Within DFT-r2SCAN, the (0001) facet of titanium tantalum gallium carbide TiTaGaC (space group P63mc) (top layer Ti, then C) is found to have a workfunction of 4.52 eV.